| compound | space group | case | method | remark | result |
|---|---|---|---|---|---|
| herderite (CaBe(PO₄)F) | - | - | DFT (r2SCAN) | - | static relative permittivity 7.0 |
| K₂CdSn | Cmcm | - | DFT (r2SCAN) | - | calculated VBM–CBM gap 0.17 eV |
| Nb₂Mo₃ | R-3m | at 4 GPa | PET-OMAD-S (machine-learned potential) | - | volume per atom 15.8 Å³ per atom |
| Pd₅Zn | R32 | - | DFT (r2SCAN) | - | unscreened free-carrier plasma energy ħω_p 4.35 eV; smallest principal Drude plasma energy ħω_p 3.90 eV; LSPR quality factor −ε′/ε″ (λ = 633 nm) 0.41; solar absorptivity of the opaque material 34 %; visible transmittance T_vis at a film thickness of 10 nm 24 %; spectral width of the indefinite-permittivity range 0.00 eV |
| ZnAl₈ | I4/mmm | - | DFT (r2SCAN) | - | real dielectric function ε_1(633 nm) -48; absorptive part ε_2 of the complex permittivity for 633 nm light 49 |
| Ti₃VN₄ | Cmmm | - | hybrid DFT (HSE06) | - | calculated VBM–CBM gap 0.00 eV |
| (100) orthorhombic sodium tetrafluoroborate surface | - | 3.4 Å film | HSE06@PBE | - | calculated VBM–CBM gap 9.76 eV |
| Cs2Cd2AsBi | P4mm | neutral Cs interstitial, 24-atom cell | HSEsol | - | density of states within about 0.4 eV of the Fermi energy 0.151 states/eV per atom |
| CdZnGe2As4 | I-4 | at 600 K | DFT (r2SCAN) | - | median mean free path of heat-carrying phonons 100 nm; κ-weighted median phonon speed 2.3 km s⁻¹; median heat-carrier lifetime 42 ps |
| MgCuP | Pnma | - | r²SCAN + spin-orbit coupling | The undoped crystal's own electrons and holes change the coefficient by 10 μV/K or more up to 10¹⁸ per cm³ at 300 K, up to 10¹⁹ at 600 K and up to 10²⁰ at 900 K, and the second set's often at heavier doping and lower temperature too. Those values, of which some even have their sign reversed, hang on the gap, and on giving electrons and holes the same relaxation time. r2SCAN usually makes a gap too narrow. HSE06 gives these bands a gap of 0.50 eV | thermoelectric power of the undoped crystal at 300 K with density-of-states scattering -180 μV/K; thermoelectric power of the undoped crystal at 600 K with density-of-states scattering -117 μV/K; thermoelectric power of the undoped crystal at 900 K with density-of-states scattering -102 μV/K |
| V₂FeRh | P4/mmm | - | DFT (r2SCAN) | - | V 3d PDOS at E_F (states/eV/V atom) 1.19; Fe 3d PDOS at E_F (states/eV/Fe atom) 0.42; Rh 4d PDOS at E_F (states/eV/Rh atom) 0.46 |
| CsNa2BO3 | Pmmn | electrons | r²SCAN + spin-orbit coupling | - | highest power factor normalised by the relaxation time at 300 K 2.8 ×10¹⁰ W/(m K² s); highest power factor normalised by the relaxation time at 600 K 7.8 ×10¹⁰ W/(m K² s); highest power factor normalised by the relaxation time at 900 K 14 ×10¹⁰ W/(m K² s) |
| MnRu3 | P63/mmc | - | r²SCAN + spin-orbit coupling | - | magnetocrystalline anisotropy energy per unit volume -0.54 MJ/m³; magnetocrystalline anisotropy energy -0.18 meV per magnetic atom; magnetization due to electron spin 0.25 T |
| Ti₄GeSiC₂ | P-6m2 | - | DFT (r2SCAN) | - | Ti 3d PDOS at E_F (states/eV/Ti atom) 0.61; Ge 4s PDOS at E_F (states/eV/Ge atom) 0.010; Ge 4p PDOS at E_F (states/eV/Ge atom) 0.18; Si 3p PDOS at E_F (states/eV/Si atom) 0.17; C 2p PDOS at E_F (states/eV/C atom) 0.036 |
| BaAuZn₂ | R3m | - | DFT (r2SCAN) | - | Drude plasma frequency 5.01 eV; Fermi-surface rms average of v_F 7.10 ×10⁵ m/s; bulk resistivity × electron mean free path 15.8 ×10⁻¹⁶ Ω m²; lowest plasma frequency ω_p 2.78 eV; ħω_p (max) 5.82 eV; resistivity–mean free path product along the best axis 12.3 ×10⁻¹⁶ Ω m² |
| V2Re7 | P-3m1 | -1.6% biaxial strain in the (0001) plane | DFT (PBEsol) | - | volume per atom 14.0 Å³ per atom |